DFT results

1. ZrSiO4 (P2): LDA unit cell volume 290.4 Å³, number of formula units Z 3
2. K2HBr (P4/mmm): PBEsol unit cell volume 124.6 Å³, number of formula units Z 1